Computed values

- Rb2Ni3S4 (Fmmm), (110) surface, 7.5 Å film: DFT-PBEsol magnetization M 0.09 μ_B/atom
- BaCu(TeO3)2 (C2/c): r2SCAN+U magnetization M 0.00 μ_B/atom
- InAl2GeO6 (R-3): r2SCAN+U magnetization M 0.00 μ_B/atom
- ScPtAl5 (P4/mmm): DFT-r2SCAN magnetization M 0.00 μ_B/atom
- tetragonal SnIr₂Y₅ (I4/mcm, #140): DFT-r2SCAN magnetization M 0.05 μ_B/atom
- Ba6Si2O (P21/c): DFT-r2SCAN magnetization M 0.00 μ_B/atom
- orthorhombic SnSr₂ (Pnma, #62): DFT-r2SCAN magnetization M 0.00 μ_B/atom
- monoclinic CrBi₂Tl₃S₆ (C2/m, #12): r2SCAN+rVV10 magnetization M 0.00 μ_B/atom
- tetragonal In₃AgLa₁₂ (P4/mmm, #123): DFT-r2SCAN magnetization M 0.02 μ_B/atom
- NiCo(TeO3)2 (C2): r2SCAN+U magnetization M 0.10 μ_B/atom
- MgMnCu4Zn2 (P4/mmm): DFT (LDA) magnetization M 0.00 μ_B/atom
- monoclinic GaCoMn₂N (C2/m, #12): DFT-r2SCAN magnetization M 0.00 μ_B/atom
- Mn₆MoTi₅, (001)-oriented film, ~12 Å thick ({110} of the parent cubic lattice), outermost Ti replaced by Hf: DFT-r2SCAN (remark: doubtful) magnetization M 0.57 μ_B/atom
- Ca2TaVO6 (P21/c): DFT-HSE06 magnetization M 0.00 μ_B/atom
- tetragonal HgMn₄O₅ (I4/m, #87), FM: PBEsol+SOC magnetization M 1.91 μ_B/atom
- Co2RhIr3 (R-3m): DFT-r2SCAN magnetization M 0.00 μ_B/atom
- monoclinic RuYCaSrO₆ (P2₁, #4): DFT-r2SCAN magnetization M 0.00 μ_B/atom
- Lu2MoO6 (C2/c): DFT-r2SCAN magnetization M 0.00 μ_B/atom
- tetragonal InFe₂Ti (P4/mmm, #123): MS0 (remark: doubtful) magnetization M 0.81 μ_B/atom
- tetragonal Pd₂NiFeAs₂ (P-4m2, #115): DFT-r2SCAN magnetization M 0.00 μ_B/atom
- orthorhombic FeCuPb₂Sr₂O₆ (Pmc2₁, #26): r2SCAN+U magnetization M 0.00 μ_B/atom
- CaNi2O4 (Pnma): r2SCAN+U magnetization M 0.29 μ_B/atom
- monoclinic NiBi₁₂O₂₀ (C2, #5): r2SCAN+U magnetization M 0.12 μ_B/atom
- hexagonal Cu₄Ni₂Zr₃ (P-62m, #189): DFT-r2SCAN magnetization M 0.00 μ_B/atom